First-principles data

According to r²SCAN, Hg7In4 in P4/mmm has a formation energy of 0.03 eV per atom.

At the r²SCAN+U level, orthorhombic RbKMnFe4O9 in Cmcm, No. 63 shows a formation energy of -1.78 eV per atom.

According to PBEsol, cubic ordered Cs0.25Rb0.75I in Pm-3m, No. 221 has a formation energy of -1.65 eV per atom.

At the r²SCAN+U level, KTiF4 in P21/m shows a formation energy of -3.55 eV per atom.

According to r²SCAN, trigonal TiBe2B2 in P-3m1, No. 164 has a formation energy of -0.12 eV per atom.

At the r²SCAN+rVV10 level, KYGeS4 in P21 shows a formation energy of -1.47 eV per atom.

At the r²SCAN level, orthorhombic Na2CuP in Cmcm, No. 63 shows a formation energy of -0.47 eV per atom.

As measured, CaWO4 (scheelite, I41/a) has a formation enthalpy of -1684 kJ/mol (298 K). At the r²SCAN level, tetragonal CaWO4 in I4_1/amd, No. 141 shows a formation energy of -2.82 eV per atom.

According to r²SCAN, tetragonal Pd2PtH2 in I4/mmm, No. 139 has a formation energy of -0.03 eV per atom.

According to r²SCAN, monoclinic Na2TcO2 in C2/m, No. 12 has a formation energy of -1.36 eV per atom.

According to PBEsol, hexagonal CsNa2 in P6_3/mmc, No. 194 has a formation energy of -0.07 eV per atom.

At the PBEsol level, hexagonal Mg5HfAl2B4 in P-6m2, No. 187 shows a formation energy of -0.21 eV per atom.

At the r²SCAN level, tetragonal LaRh2Te2 in P4/nmm, No. 129 shows a formation energy of -0.89 eV per atom.

According to r²SCAN+U, ilmenite-type NiMnO3 in R-3 has a formation energy of -1.66 eV per atom.

According to r²SCAN, rhombohedral Co2As3S3 in R3, No. 146 has a formation energy of -0.28 eV per atom.

At the r²SCAN+rVV10 level, rhombohedral LiSmS2 in R-3m, No. 166 shows a formation energy of -2.09 eV per atom.